Task: estimate the r²SCAN result for SrLaCo2Si2 [P4mm].
Answer: real dielectric function ε<sub>1</sub>(633 nm) -1.1 and ε<sub>2</sub> at 633 nm 16

Q: What does r²SCAN give for Ti<sub>2</sub>ZnGe<sub>3</sub> [Amm2]?
A: The real dielectric function ε<sub>1</sub>(633 nm) is 7.8 and the ε<sub>2</sub> at 633 nm is 24.

Q: What does r²SCAN give for GdCu<sub>2</sub>Ge<sub>2</sub> [I4/mmm]?
A: The real dielectric function ε<sub>1</sub>(633 nm) is 0.61 and the ε<sub>2</sub> at 633 nm is 18.

Q: What does r²SCAN give for ScSn [Cmcm]?
A: The real dielectric function ε<sub>1</sub>(633 nm) is 3.7 and the ε<sub>2</sub> at 633 nm is 15.

Task: estimate the r²SCAN result for Ca<sub>2</sub>Mg<sub>4</sub>Zn<sub>3</sub> [C2/m].
Answer: real dielectric function ε<sub>1</sub>(633 nm) -22 and ε<sub>2</sub> at 633 nm 19

Q: What does r²SCAN give for TaNb<sub>12</sub>In<sub>3</sub> [Pmmm]?
A: The real dielectric function ε<sub>1</sub>(633 nm) is -4.9 and the ε<sub>2</sub> at 633 nm is 26.

Q: What does r²SCAN give for HoAgSn [P63mc]?
A: The real dielectric function ε<sub>1</sub>(633 nm) is 14 and the ε<sub>2</sub> at 633 nm is 34.

Q: What does r²SCAN give for Ta<sub>5</sub>W<sub>4</sub>Rh [P4/mmm]?
A: The real dielectric function ε<sub>1</sub>(633 nm) is -5.6 and the ε<sub>2</sub> at 633 nm is 21.

Q: What does r²SCAN give for ScNbAl<sub>2</sub> [P4/mmm]?
A: The real dielectric function ε<sub>1</sub>(633 nm) is -1.2 and the ε<sub>2</sub> at 633 nm is 17.

Q: What does r²SCAN give for VRh<sub>6</sub>Zn [P4/mmm]?
A: The real dielectric function ε<sub>1</sub>(633 nm) is -22 and the ε<sub>2</sub> at 633 nm is 52.

Task: estimate the r²SCAN result for Co<sub>2</sub>Pd<sub>3</sub> [R-3m].
Answer: real dielectric function ε<sub>1</sub>(633 nm) -18 and ε<sub>2</sub> at 633 nm 21

Task: estimate the r²SCAN result for Ti3CrIr2 [P4/mmm].
Answer: real dielectric function ε<sub>1</sub>(633 nm) 6.9 and ε<sub>2</sub> at 633 nm 28

Q: What does r²SCAN give for GeNb<sub>3</sub>O<sub>6</sub> [P6<sub>3</sub>/mcm]?
A: The real dielectric function ε<sub>1</sub>(633 nm) is 9.6 and the ε<sub>2</sub> at 633 nm is 0.58.

Q: What does r²SCAN give for NaCl-type yttrium monoselenide?
A: The real dielectric function ε<sub>1</sub>(633 nm) is -5.5 and the ε<sub>2</sub> at 633 nm is 2.0.

Q: What does r²SCAN give for Rh2Zn2Al7 [C2/m]?
A: The real dielectric function ε<sub>1</sub>(633 nm) is 0.83 and the ε<sub>2</sub> at 633 nm is 31.

Task: estimate the r²SCAN result for Ag<sub>2</sub>AuZn [I4/mmm].
Answer: real dielectric function ε<sub>1</sub>(633 nm) -20 and ε<sub>2</sub> at 633 nm 3.9